PZT 80/20 (Pb5Zr4TiO15) (space group Cm, No. 8)
functional: r2SCAN meta-GGA
hole eff. mass (9° from ab-plane normal): 0.64 m₀
hole mass 9° off the a-axis: 1.4 m₀
m_h* (∥ b): 1.5 m₀